First-principles data

With DFT-r2SCAN, we obtain for ZrAu (No. 129) a number of interstitial electrons per formula unit of 0.08.
Calculations on LaAuAl₆ (No. 123) with DFT-r2SCAN yield a number of interstitial electrons per formula unit of 0.59.
Calculations on Sr₄Ca₃Ag (No. 123) with DFT-r2SCAN yield a number of interstitial electrons per formula unit of 0.07.
Calculations on Ba₇La (No. 225) with DFT-r2SCAN yield a number of interstitial electrons per formula unit of 0.14.
Calculations on La₇Ge₃ (No. 186) with DFT-r2SCAN yield a number of interstitial electrons per formula unit of 0.08.